r2SCAN with HSE06 band edges run on LaZnSbO (P4/nmm), O-on-Sb antisite, optimal growth conditions for forming the defect finished: formation energy with Fermi level in mid gap = 1.38 eV
DFT-HSE06 run on MnSi2O5 (C2/c) finished: sizes of the largest moments within atomic spheres (Mn) = 4.20 μB
DFT-r2SCAN run on BaSn2O3 (Cmcm), 119Sn Mössbauer spectroscopy finished: isomer shift against CaSnO3 or SnO2 (Sn) = 2.27 mm/s, quadrupole splitting (Sn) = 2.20 mm/s, field gradient Vzz (Sn) = -25.8 ×10²¹ V/m², field gradient's asymmetry (Sn) = 0.43
DFT-r2SCAN run on LaCr2C2 (Fddd) finished: states at the Fermi level per eV per atom of its element (La 5d) = 0.30, states at the Fermi level per eV per atom of its element (La 4f) = 0.062, states at the Fermi level per eV per atom of its element (Cr 3d) = 0.70, states at the Fermi level per eV per atom of its element (C 2p) = 0.10
DD-RSH-CAM run on CdZn4Se5 (I-4m2), Al atom occupying a Zn lattice site, 4e Wyckoff site, (x, y, z) = (0, 0, 0.39) finished: transition level above valence band (+1/0) = 2.68 eV, transition level below conduction band (+1/0) = 0.02 eV
DFT-r2SCAN run on La4Ir2Ag5 (P2/m) finished: reflectance (450 nm) = 47 %, reflectance (550 nm) = 52 %, reflectance (633 nm) = 56 %, reflectance (650 nm) = 56 %
r2SCAN+U+rVV10 run on NaMnI4 (C2/m) finished: plasma frequency = 1.06 eV, rms Fermi velocity = 1.98 ×10⁵ m/s, resistivity times mean free path = 97.5 ×10⁻¹⁶ Ω m², lowest plasma frequency = 0.59 eV, highest plasma frequency = 1.53 eV, resistivity times mean free path along best axis = 52.8 ×10⁻¹⁶ Ω m²
DFT-r2SCAN run on Ta2TcB2 (Pmmn), (001) slab finished: adsorption energy of whole N2 in r2SCAN = -1.85 eV
r2SCAN+rVV10 run on C14H13N3O7 (P-1) finished: electrons per atom (filled shells, N 2p) = 2.6, band centre from the valence band top (filled shells, N 2p) = -7.56 eV
vdW-DF3-opt2 run on pyrite-type OsS2 (Pa-3) finished: lattice constant a = 5.647 Å [measured: a = 5.619 Å (cubic)]
DFT-r2SCAN run on Sc6CuAg5 (Immm) finished: field gradient Vzz (Cu) = 0.41 ×10²¹ V/m², field gradient's asymmetry (Cu) = 0.46, quadrupole coupling size (Cu) = 2.17 MHz, highest NQR line (Cu) = 1.12 MHz
DFT-HSE06 run on Ba2TmNbO6 (Fm-3m), K on Ba's site (remark: 4f levels left out) finished: transition level above valence band (+1/-1) = 0.53 eV, transition level below conduction band (+1/-1) = 3.97 eV
r2SCAN+SOC run on Ti3RuPd2 (P4/mmm) finished: orbital moments (spins along c, Pd) = 0.002 μB, orbital moments (spins along a, Pd) = -0.003 μB
DFT-r2SCAN run on Nb2VRh (Ama2) finished: absorption of a small sphere in water (400 to 700 nm) = 10 μm²/μm³, absorption of a small sphere in water (700 to 1350 nm) = 2.6 μm²/μm³
r2SCAN with HSE06 band edges run on Sr2Zr3O8 (C2/m), Nb atom occupying a Zr lattice site, site multiplicity 4, Wyckoff letter h, frac. coords 0 0.26 0.5 (remark: further charges may be stable) finished: transition level above valence band (+1/0) = 4.17 eV, transition level above valence band (0/-1) = 4.75 eV
DFT-r2SCAN run on Ba2Au6ZnSn (C2/m) finished: bulk modulus = 60 GPa
r2SCAN with HSE06 band edges run on crystalline Hf3ZrC4 in contact with a-Al2O3, interfacial oxygen 7 nm⁻² (remark: a learned potential made the glass; doubtful) finished: hole barrier = 4.284 eV
DFT-r2SCAN run on RhSnSbO6 (Pc) finished: bulk modulus = 209 GPa
r2SCAN+rVV10 run on BaGd2Te4 (Pnma) finished: electron mass (along b) = 0.25 m_e, electron mass (along c) = 0.71 m_e, electron mass (along a) = 1.3 m_e
DFT-PBEsol run on B2 NiMn (Pm-3m), +1.5% uniaxial strain along [001] finished: net moment = 2.15 μB per atom
DFT-HSE06 run on Mg30CrVO32 (P4/mmm) finished: sizes of the largest moments within atomic spheres (Cr) = 3.18 μB, sizes of the largest moments within atomic spheres (V) = 2.23 μB
DFT-r2SCAN run on Fe2Be (I4/mcm) finished: energy of formation = -0.06 eV per atom
revPBE0 run on CdHg3Se2Te2 (Cmm2) (remark: doubtful: the run may have ended in a false, metastable or unconverged electronic or spin state) finished: calculated band gap = 0.48 eV
DFT-HSE06 run on Ca2Pt3Cu (R-3m), Li atom occupying a Cu lattice site, sublattice concentration 1/4 finished: density of states within about 0.4 eV of the Fermi level = 0.384 states/eV per atom